First-principles data

compound & space group & functional & energy of mixing from SiGe and SiSn in the C2/c structure [meV/atom] \\
\hline
Si$_2$SnGe & Cc & MS-PBEl & 12.03 \\